PET-OMat-S (machine-learned potential) predicts that Pb₆S₃SeTe₂ in C2/m (+5.4% shear strain between [010] and [100]) has a lowest q = 0 optical phonon frequency ν_opt (minus sign if imaginary) of -47.10 cm-1.